We ran r²SCAN+rVV10 on AuCdCuSiTe4 (No. 82) and found that its net magnetic moment is 0.00 μB per formula unit. When spinel Sn3N4 (Fd-3m) is calculated with PBEsol, the magnetic moment is 0.00 μB/formula unit. When NiPd2Pt2 (No. 123) is calculated with r2SCAN, the total spin moment is 2.51 μB per formula unit. When Fe2GaZr (No. 225) is calculated with LDA, the total magnetic moment per formula unit is 0.93 μB. When Tl8PbSnTe6 (I4/m) is calculated with r²SCAN+rVV10, the magnetic moment is 0.00 μB/formula unit. When ErCoZn (Imma) is calculated with HSE06 (remark: another spin order may be lower), the net magnetic moment is 4.83 μB per formula unit. We ran PBEsol on Ba2Pd2H (Amm2) and found that its net magnetisation is 0.00 μB per formula unit. When Mn3Co2Si3 (P63/mcm) is calculated with r2SCAN, the net moment per formula unit is 10.35 μB.